Calculated properties

We ran r²SCAN on cubic HfPtBa2O6 (Fm-3m) and found that its √⟨u²⟩ per Cartesian component for Ba at 0 K is 0.034 Å, its √⟨u²⟩ per Cartesian component for Pt at 0 K is 0.023 Å, its √⟨u²⟩ per Cartesian component for Hf at 0 K is 0.026 Å and its √⟨u²⟩ per Cartesian component for O at 0 K is 0.057 Å.
We ran r²SCAN on non-crystalline Si0.71Al0.29O1.067N0.525 (remark: a learned potential made the glass) and found that its static dielectric constant is 6.461.
When rhombohedral SnPbNa2Cl6 (R3) is calculated with r²SCAN, the a is 7.293 Å, the c is 18.67 Å, the crystallographic density D_x is 3.386 g/cm^3 and the average nearest-neighbor distance ⟨d_NN⟩ is 2.728 Å.
When orthorhombic Al3YSi2O10 (Pnn2) is calculated with PBEsol, the lowest zone-center optical phonon frequency (negative if imaginary) is -173.7 cm-1, the mean clamped-ion dielectric constant is 2.958 and the polarization-averaged long-wavelength refractive index is 1.720.
We ran r²SCAN on rhombohedral PtZn3Rb2F12 (R-3m) and found that its electron effective mass is 9.90 m_e.
We ran WC on YSc2InC (P4/mmm) and found that its calculated bandgap energy is 0.00 eV.
When rhombohedral Ga5Rh9Ca4 (R-3m) is calculated with r²SCAN, the unscreened Drude plasma frequency ħω_p is 3.37 eV, the lowest principal unscreened plasma frequency is 2.87 eV, the lowest bulk plasmon energy is 11.69 eV, the −ε′/ε″ (633 nm) is 0.45, the absorptance averaged over the solar spectrum in the opaque limit is 35 % and the fraction of daylight transmitted by a 10-nm-thick film is 26 %.
We ran r²SCAN on orthorhombic PdSr2Si3 (Fmmm) and found that its D(E_F) is 0.35 per eV per atom.
When monoclinic ZnAg2SiO4 (Pc) is calculated with r2SCAN+SOC (remark: The undoped crystal's own electrons and holes change the coefficient by 10 μV/K or more up to 10¹⁹ per cm³ at 900 K, and the second set's often at heavier doping and lower temperature too. Those values, of which some even have their sign reversed, hang on the gap, and on giving electrons and holes the same relaxation time. r2SCAN usually makes a gap too narrow. HSE06 gives these bands a gap of 2.18 eV; The holes are so heavy that they may hop rather than move in bands, which the calculation assumes), the thermopower S (undoped, best-conducting direction, 600 K) is -690 uV/K, the thermopower S (undoped, best-conducting direction, 900 K) is -480 uV/K, the 600 K undoped thermopower along the axis of second-highest σ is -758 uV/K, the 900 K undoped thermopower along the axis of second-highest σ is -512 uV/K, the intrinsic Seebeck coefficient along the least conductive principal axis at 600 K is -776 uV/K and the intrinsic Seebeck coefficient along the least conductive principal axis at 900 K is -526 uV/K.
When triclinic Fe9O14 (P-1) (double counting: following, bands: pbesol, kelvin: 600) is calculated with PBEsol+DMFT at 600 K, the relative spectral weight of the magnetic ions at the poorer edge of that gap is 7 %.
We ran r2SCAN+rVV10 on trigonal Cs2PtC2(11-20) grown on hexagonal ZnO(10-10), lattice match 2 and found that its work of separation (WoS) is 0.847 J m⁻², its shortest nearest-neighbor distance across the interface is 2.71 Å and its interface dipole potential is -2.12 eV.
When tetragonal AuKCs2O2 (P4_2/mnm) is calculated with HSE06, the calculated direct band gap is 2.82 eV, the calculated E_g (with SOC) is 2.67 eV and the calculated smallest direct gap including spin–orbit coupling (SOC) is 2.76 eV.